First-principles data

| compound | space group | system | method | remark | result |
|---|---|---|---|---|---|
| laurite (ruthenium disulfide) | - | at 300 K | r²SCAN | - | median heat-carrier MFP 100 nm; median heat-carrier speed 4.1 km/s; median lifetime of the phonons responsible for heat conduction 23 ps |
| Y₈IrZn₂ | C2/m, monoclinic | - | r²SCAN | - | Y-4d N(E_F) per eV per Y atom 0.60; Ir-5d N(E_F) per eV per Ir atom 0.20; Zn-3d N(E_F) per eV per Zn atom 0.012 |
| PrOs₄P₁₂ | Im3̄, cubic | - | r²SCAN | - | modulus of rigidity (G) 121 GPa; E 299 GPa |
| LiNbO3-type zinc metagermanate | - | - | HSE06 | - | average volume per atom 9.5 A^3/atom |
| Rb₂CdSnCl₆(101̄0) | R3̄, rhombohedral | 4.4 Å film | r²SCAN+rVV10 | - | surface energy per unit area 0.18 J m-2 |
| YScTeO₆ | P3̄1c, trigonal | - | r²SCAN | - | zz component of the Te electric-field-gradient tensor in its principal axis system 1.61 ×10²¹ V/m²; tellurium electric field gradient (EFG) asymmetry parameter 0.00; zz component of the O electric-field-gradient tensor in its principal axis system 10.5 ×10²¹ V/m²; oxygen electric field gradient (EFG) asymmetry parameter 0.28; O quadrupolar coupling magnitude 6.47 MHz; highest zero-field quadrupole resonance frequency of the O nuclei 1.91 MHz |
| SrPbCu₂P₂ | P3̄m1, trigonal | - | HSE06 | - | wavenumber of the lowest-lying optical phonon at the Brillouin zone centre (negative if imaginary) 53.46 cm^-1 |
| tetragonal CuGaSe₂(110) covered by orthorhombic CaSnO₃(100) | - | - | r²SCAN+rVV10 | - | work of separation 1.18 J m-2; smallest cross-interface atomic separation 1.90 Å; interface dipole Δ -0.669 eV |
| Sr₃Pt₂O₆ | C2/c, monoclinic | electrons in the conduction band | r²SCAN with spin–orbit coupling | The electrons are so heavy that they may hop rather than move in bands, which the calculation assumes | Seebeck coefficient at 900 K and a carrier concentration of 1e+18 cm⁻³ -832 μV/K; Seebeck coefficient at 900 K and a carrier concentration of 1e+19 cm⁻³ -634 μV/K; Seebeck coefficient at 900 K and a carrier concentration of 1e+20 cm⁻³ -435 μV/K; Seebeck coefficient at 900 K and a carrier concentration of 1e+21 cm⁻³ -235 μV/K |
| KHg(CN)₂Cl·H₂O | Pnma, orthorhombic | - | HSE06 | - | theoretical VBM–CBM gap 4.19 eV |
| amorphous Sb19Ge12Te38Se31 | - | - | r²SCAN+rVV10 | a learned potential made the glass; this method failed its lab check; its conductivities tend to be low | Allen–Feldman thermal conductivity κ_AF at 300 K 0.139 W/m·K; thermal diffusivity (300 K) 0.116 mm²/s |
| KNbSe₂ | P6₃/mmc, hexagonal | - | TASK | - | theoretical difference between the minimum direct gap and the fundamental gap with the TASK functional 0.20 eV |
| K₂FeCl₂F₂ | C2/m, monoclinic | - | r²SCAN+U | - | m(Fe) 3.33 Bohr magnetons; m(Cl) 0.05 Bohr magnetons; m(F) 0.05 Bohr magnetons |
| TaMo2CN2 | P-6m2 | (11-20) surface, 8.7 Å film | HISS | - | vacuum work function 4.63 eV |
| CsCuHfSe₂S | Cmcm, orthorhombic | - | r²SCAN+rVV10 | - | conduction-band effective mass 0.60 m0 |
| Cs3NpPu3Te8 | R-3m | - | r²SCAN+rVV10 | - | J_s 0.33 T |
| Ca₃P₆O₆N₈ | P3̄, trigonal | electrons in the conduction band | r²SCAN with spin–orbit coupling | - | max. power factor/τ (Seebeck magnitude ≥ 100 μV/K, T = 300 K) 4.0 ×10¹⁰ W/(m K² s) |
| HoNiSb | F4̄3m, cubic | - | HSE06 | - | Seebeck coefficient at zero doping and T = 300 K 230 μV/K; Seebeck coefficient at zero doping and T = 600 K 101 μV/K; Seebeck coefficient at zero doping and T = 900 K 55 μV/K |
| Y2GeTe4 | C2/m | - | r²SCAN+rVV10 | - | hull distance 72 meV per atom; cohesive energy 4.40 eV/atom; crystal density 5.54 g/cc; spin-orbit-corrected formation energy per atom -1.143 eV/atom |
| RhPd5Al6 | Cmmm | - | r²SCAN | - | NN Rh–Al separation 2.60 Å; NN Pd–Al separation 2.62 Å |
| alpha-cristobalite germanium dioxide(001) | - | 7.2 Å film | r²SCAN+D3(BJ) | - | surface ionization potential 8.32 eV |
| hexagonal SrPd₅(101̄0) covered by face-centered cubic Pt(100), coincidence cell 3 | - | - | r²SCAN+rVV10 | - | work of separation 3.38 J m-2; smallest cross-interface atomic separation 2.47 Å; work function difference (film minus the substrate) 0.445 eV |
| MgPd₂Sn | Fm3̄m, cubic | - | r²SCAN | - | interband part of Im ε(ω) at a photon energy of 0.5 eV 18; interband part of Im ε(ω) at a photon energy of 0.75 eV 4.1; interband part of Im ε(ω) at a photon energy of 1 eV 1.9; interband part of Im ε(ω) at a photon energy of 1.25 eV 1.0; interband part of Im ε(ω) at a photon energy of 1.5 eV 0.66; interband part of Im ε(ω) at a photon energy of 2 eV 1.5 |
| Ir₆Zn₃ZrAl₂ | Immm, orthorhombic | - | N12 | - | mean density of states in a window of roughly ±0.4 eV centred on E_F 0.239 states/eV per atom; ΔH_mix relative to Ir₂ZnAl (Fm3̄m) and Ir₂ZnZr (Fm3̄m) -9.561 meV per atom |